{"compound": "wolframite-type MgMoO4", "space_group": "P2/c", "method": "r2SCAN", "electron effective mass mn* (density of states) [m_0]": 2.2, "Nc at 300 K [cm^-3]": 7.9e+19, "energy separation to the next conduction band [eV]": 0.36, "effective mass (holes) [m_0]": 2.9, "mh* (DOS) [m_0]": 4.6, "effective density of states at the valence band edge at 300 K [cm^-3]": 2.5e+20}
{"compound": "Al4As3Bi", "space_group": "P-43m", "method": "QSGW", "calculated bandgap energy [eV]": 1.15}
{"compound": "BiInPt2Ti2", "space_group": "I-42d", "system": "at a temperature of 600 K", "method": "r2SCAN", "frequency below which phonons contribute 50% of κL [cm^-1]": 38, "frequency below which phonons contribute 90% of κL [cm^-1]": 90}
{"compound": "CrPdO2", "space_group": "R-3m", "method": "r2SCAN+rVV10", "remark": "in its own antiferromagnetic order", "magnetic moment [Bohr magnetons per atom]": 0.00}
{"compound": "hexagonal CdS(10-10) covered by MnPt(110)", "method": "r2SCAN+rVV10", "remark": "this method failed a lab check: work of separation", "interface separation energy [J/m^2]": 1.44}
{"compound": "K3SF", "space_group": "Pm-3m", "method": "PBEsol", "photon energy at which the absorption coefficient reaches 10 μm⁻¹ [eV]": 3.481, "reflectance R at λ = 589 nm [%]": 11.74, "index of refraction n for 589 nm light": 2.043, "589 nm extinction coefficient": 0.000, "index of refraction n for 193 nm light": 1.010, "193 nm extinction coefficient": 1.125}
{"compound": "Hf4CaSr3O12", "space_group": "Pm", "method": "r2SCAN", "effective hole mass mh parallel to [10−1] [m_0]": 2.9, "m*h,b [m_0]": 3.9, "effective hole mass mh parallel to [101] [m_0]": 5.5}
{"compound": "VFe2Se3", "space_group": "P21/m", "method": "r2SCAN+rVV10", "formation energy from the elements [eV atom⁻¹]": -0.58}
{"compound": "Ba4Se3Te", "space_group": "I4/mmm", "system": "-0.5% uniaxial strain along [110]", "method": "r2SCAN", "a [Å]": 6.759, "unit cell dimension c [Å]": 13.50, "calculated density [g/cc]": 4.922, "mean nearest-neighbour (NN) spacing [Å]": 3.333, "minimum first-shell distance around Ba [Å]": 3.262, "longest Ba bond length in the first coordination shell [Å]": 3.487}
{"compound": "TiMgSc2", "space_group": "P4/mmm", "method": "r2SCAN", "volume-normalized absorption cross section of a small nanosphere in water (400–700 nm) [μm²/μm³]": 20, "volume-normalized absorption cross section of a small nanosphere in water (700–1350 nm) [μm²/μm³]": 5.3}
{"compound": "FeTaP", "space_group": "Pnma", "method": "HSE06 with spin–orbit coupling", "intrinsic σ/τ along c at 300 K [×10¹⁸ per Ω m s]": 90, "intrinsic σ/τ along c at 600 K [×10¹⁸ per Ω m s]": 90, "intrinsic σ/τ along c at 900 K [×10¹⁸ per Ω m s]": 91}
{"compound": "Ni2Pd2PtFe3", "space_group": "Cm", "system": "neutral palladium on the iron site (Pd_Fe) (next to 2 Fe, 4 Ni, 4 Pd and 2 Pt), calculated in a cell of 32 atoms", "method": "PBEsol", "near-Fermi-level density of states (DOS, window half-width ≈ 0.4 eV) [states/eV per atom]": 0.921, "spin polarisation near the Fermi level [%]": -46.67, "total spin moment ms of the cell [μB]": 40.63, "maximum site-projected spin moment [μB]": 3.097}
{"compound": "CuPt2", "space_group": "I4/mmm", "system": "(001)-oriented surface, 16.7-Å-thick slab", "method": "HSE12", "near-Fermi-level density of states (DOS, window half-width ≈ 0.2 eV) [states/eV per atom]": 0.574}
{"compound": "a-Ge20Si31Te49 (at.%)", "method": "r2SCAN+rVV10", "remark": "a learned potential made the glass", "⟨Z*⟩ of Ge [e]": 1.47, "⟨Z*⟩ of Si [e]": 1.06, "⟨Z*⟩ of Te [e]": -1.26}
{"compound": "Al13Ge2P10Sb5", "space_group": "C2", "system": "distant pair", "method": "SevenNet-l3i5 (machine-learned potential)", "remark": "doubtful", "pair interaction energy E_int (negative values indicate attraction) [eV]": 0.042}
{"compound": "GaAs0.5Sb0.5–CdS heterointerface (substrate: InP(110))", "method": "HSE06 with spin–orbit coupling", "VBO (GaAs0.5Sb0.5 − CdS) [eV]": 1.798, "calculated Eg(GaAs0.5Sb0.5) [eV]": 0.726, "calculated Eg(CdS) [eV]": 2.087}
{"compound": "K2PtCl4(100) on a Ge(111) substrate", "method": "r2SCAN+rVV10 with HSE06 band edges", "VBO (K2PtCl4 − Ge) [eV]": -1.34, "CBO (K2PtCl4 − Ge) [eV]": 1.06}
{"compound": "CuLaCaS3", "space_group": "Pnma", "method": "r2SCAN", "second-order elastic constant C11 [GPa]": 129, "second-order elastic constant C12 [GPa]": 29.9, "second-order elastic constant C13 [GPa]": 53.0, "second-order elastic constant C22 [GPa]": 128, "second-order elastic constant C23 [GPa]": 44.8, "second-order elastic constant C33 [GPa]": 116}
{"compound": "AlGa2Ir3", "space_group": "P4/mmm", "method": "HSE06", "lowest optical phonon frequency at Γ (imaginary shown as negative) [cm^-1]": 73.02}
{"compound": "Ti4AuGeC2", "space_group": "P-6m2", "method": "r2SCAN", "interband imaginary permittivity ε″ at 3 eV": 13, "interband imaginary permittivity ε″ at 5 eV": 12}
{"compound": "Au3Mg9Ca", "space_group": "C2/m", "method": "r2SCAN", "n(Au 5d) per atom summed over filled states": 9.8, "EF-referenced center of mass of the occupied Au 5d partial DOS [eV]": -5.15}
{"compound": "Mn2Cs3Br2Cl5", "space_group": "I4/mmm", "method": "HSE06", "largest magnitude of the magnetisation integrated over one Mn-centred atomic sphere [μB]": 4.50}
{"compound": "Cs3B6H12S4Br", "space_group": "P63mc", "method": "r2SCAN", "Cs c-axis RMS displacement at 298 K [Å]": 0.164, "rms displacement of Cs perpendicular to c at 298 K [Å]": 0.180, "B c-axis RMS displacement at 298 K [Å]": 0.152, "rms displacement of B perpendicular to c at 298 K [Å]": 0.154, "H c-axis RMS displacement at 298 K [Å]": 0.214, "rms displacement of H perpendicular to c at 298 K [Å]": 0.216}
{"compound": "Rh3Tb2Si5", "space_group": "C2/c", "method": "r2SCAN", "DOS at EF [per eV per atom]": 0.38}